Formula	Symmetry	Method	Average interband dielectric loss factor ε″ over the 800–2500 nm band
rhombohedral TlVF2	R-3m, #166	r2SCAN+U+rVV10	2.9
monoclinic Cs2Pd2ThTe4	C2/m, #12	r2SCAN+rVV10	4.7